Crystal; Space group; Functional; Result
cubic CsSnBO3; #198; r2SCAN; "boron 2p occupation number per atom 1.1; occupied B 2p band centre relative to the VBM -4.86 eV; oxygen 2p occupation number per atom 5.0; occupied O 2p band centre relative to the VBM -3.39 eV"
monoclinic BiGaSnO5; #15; r2SCAN; "oxygen 2p occupation number per atom 5.0; occupied O 2p band centre relative to the VBM -2.44 eV"